formula & space group & method & remark & result \\
\hline
RhPr3Te4 & I-42d & r2SCAN+rVV10 & 4f moments left out & net magnetic moment 0.00 μB per formula unit \\
orthorhombic CoC & Cmcm, orthorhombic & r2SCAN+rVV10 & - & total magnetic moment 0.00 μB/formula unit \\
Heusler MnCo$_2$Si & Fm-3m, cubic & PBE0 & - & magnetic moment 5.01 μB per formula unit \\
Mn2ZnAl & Fm-3m & r²SCAN & - & magnetic moment per formula unit 6.94 μB \\
orthorhombic Pt$_3$Fe$_3$V$_2$ & Pmmm, orthorhombic & MGGAC & doubtful & magnetic moment 3.66 μB per formula unit \\
Tl2TeO3 & P21/c & r2SCAN+rVV10 & - & total magnetic moment 0.00 μB per formula unit \\
tetragonal Mo$_2$Nb$_2$SrBa$_3$O$_{12}$ & I-42d, tetragonal & r²SCAN & - & total magnetic moment 0.00 μB per formula unit \\
cubic Cu$_3$V & Pm-3m, cubic & r2SCAN+rVV10 & another spin order may be lower & total spin moment 3.32 μB per formula unit \\